First-principles data

[r2SCAN + spin-orbit coupling] Mg₂OS (space group Pmmn, no. 59), holes: Seebeck coefficient S at T = 600 K and doping concentration 1e+18 cm⁻³ = 674 μV/K, Seebeck coefficient S at T = 600 K and doping concentration 1e+19 cm⁻³ = 476 μV/K, Seebeck coefficient S at T = 600 K and doping concentration 1e+20 cm⁻³ = 278 μV/K, Seebeck coefficient S at T = 600 K and doping concentration 1e+21 cm⁻³ = 88 μV/K
[HSE06 + spin-orbit coupling] Cs2S (space group Pnma), holes: Seebeck coefficient S at T = 600 K and doping concentration 1e+18 cm⁻³ = 756 μV/K, Seebeck coefficient S at T = 600 K and doping concentration 1e+19 cm⁻³ = 558 μV/K, Seebeck coefficient S at T = 600 K and doping concentration 1e+20 cm⁻³ = 360 μV/K, Seebeck coefficient S at T = 600 K and doping concentration 1e+21 cm⁻³ = 171 μV/K